Calculated properties

crystal & symmetry & functional & remark & result \\
\hline
LaAu2Ge2 & I4/mmm & revPBE+D3 & - & volume of the conventional unit cell 202.3 Å³; number of formula units Z 2 \\
Ta$_{3}$Mo & Immm, no. 71 & r2SCAN & - & volume of the conventional unit cell 138.6 Å³; number of formula units Z 2; volume per atom 17.33 Å³ \\
BaCa & P$\bar{3}$m1, no. 164 & PBEsol & - & volume of the conventional unit cell 193.4 Å³; number of formula units Z 2; volume per atom 48.36 Å³ \\
IrSiTe & P2$_{1}$/c, no. 14 & r2SCAN+rVV10 & - & volume of the conventional unit cell (Z = 4) 231.6 Å³ \\
chalcopyrite AgAlTe$_{2}$ & - & MACE-MPA-0+D3(BJ) (machine-learned potential) & - & volume of the conventional unit cell (Z = 4) 483.3 Å³; volume per atom 30.21 Å³ \\
Cd2SSe & R-3m & PET-OMat-S (machine-learned potential) & - & volume of the conventional unit cell (hexagonal axes) 267.2 Å³; number of formula units Z 3; volume per atom 22.27 Å³ \\
Ba$_{4}$CuZn & P4/mmm, no. 123 & r2SCAN+rVV10 & - & volume of the conventional unit cell (Z = 1) 246.1 Å³ \\
Al$_{3}$NTe$_{3}$ & C222$_{1}$, no. 20 & r2SCAN+rVV10 & - & volume of the conventional unit cell (Z = 20) 3681 Å³; volume per atom 26.29 Å³ \\
FeB$_{2}$ & P6/mmm, no. 191 & SevenNet-l3i5 (machine-learned potential) & - & volume of the conventional unit cell (3 atoms) 21.75 Å³; volume per atom 7.249 Å³ \\
Li$_{2}$Zn & P6/mmm, no. 191 & PBE & - & volume of the conventional unit cell 46.05 Å³; number of formula units Z 1 \\
Ba$_{2}$MgB$_{2}$S$_{6}$ & C2/m, no. 12 & PET-MAD-S 1.6 (machine-learned potential) & - & volume of the conventional unit cell (Z = 2) 497.2 Å³ \\
ScZr4Ge3 & I4/mcm & r2SCAN & - & volume of the conventional unit cell 625.9 Å³; number of atoms in the cell 32 \\
CrMo$_{2}$F$_{9}$ & Cmcm, no. 63 & r2SCAN+U & - & volume of the conventional unit cell 766.6 Å³; number of atoms in the cell 48 \\
Be$_{6}$SeS$_{5}$ & P31m, no. 157 & PET-OMat-S+D3(BJ) (machine-learned potential) & - & volume of the conventional unit cell 187.0 Å³; number of formula units Z 1 \\
BaCa$_{3}$Si$_{8}$ & R32, no. 155 & LDA & - & volume of the conventional unit cell (hexagonal axes) 773.1 Å³; number of formula units Z 3 \\
CoTeO$_{3}$ & Pnma, no. 62 & CHGNet 0.3.0 (machine-learned potential) & not the ground state & volume of the conventional unit cell (20 atoms) 246.8 Å³ \\